DFT results

Calculations on Sc2MgO (#194) (spin-orbit: if heavy) with r²SCAN with the coupling to phonons yield a γ (r2SCAN, with SOC correction if any) of 7.30 mJ/(mol K²).

With r²SCAN with the coupling to phonons, we obtain for Ti2Nb2C3 (#166) (spin-orbit: if heavy) a γ (r2SCAN, with SOC correction if any) of 4.50 mJ/(mol K²).

Calculations on Nb4NiGa (#124) with r²SCAN with the coupling to phonons yield a γ (r2SCAN, with SOC correction if any) of 19.09 mJ/(mol K²).

With Eliashberg theory (on r²SCAN's linear response, with PBEsol's spin-orbit correction), we obtain for ScHf2N2 (#71) a γ (r2SCAN, with SOC correction if any) of 8.63 mJ/(mol K²), a Tc (anisotropic Eliashberg, r2SCAN, any SOC correction included) of 4.7 K, a total EPC strength of 0.59, a superconducting Tc within the isotropic approximation to Eliashberg theory of 3.7 K, a relative spread of the superconducting gap over the Fermi surface (r2SCAN, with any SOC correction) of 86 % and a defect-free London length λL calculated with r2SCAN, including the spin-orbit correction if any of 58 nm.